DFT results

| Compound | Symmetry | Case | Theory | Mean atomic volume [Å³ per atom] |
|---|---|---|---|---|
| LaMgAg2In2 | P-3m1 | - | r²SCAN | 24 |
| AuZr$_{2}$C | No. 63 | - | r²SCAN | 17 |
| Al$_{9}$Co$_{4}$Sc$_{11}$ | No. 65 | - | r²SCAN | 18 |
| SrLiCuO2 | P-4m2 | 2 + 2 superlattice | PBEsol | 14 |